Computed values

formula & space group & theory & magnetic moment [μB per formula unit] \\
\hline
H₃TiV & P4/nmm, tetragonal & r2SCAN & 0.00 \\